| compound | space group | method | result |
|---|---|---|---|
| orthorhombic MnBaF4 | Cmc21, No. 36 | r²SCAN+U | unit cell volume 382.6 Å³; number of atoms in the cell 24; volume per atom 15.94 Å³ |
| tetragonal ZnEu2Sr | P4/mmm, No. 123 | r²SCAN+rVV10 | unit cell volume (Z = 1) 144.6 Å³; volume per atom 36.15 Å³ |
| rhombohedral NbTaNa2O6 | R-3, No. 148 | DFT (PBEsol) | unit cell volume (hexagonal axes) 355.6 Å³; number of formula units Z 3; volume per atom 11.85 Å³ |
| tetragonal CuAuSb2Se4 | I-4, No. 82 | CAM-B3LYP | unit cell volume 472.0 Å³; number of atoms in the cell 16 |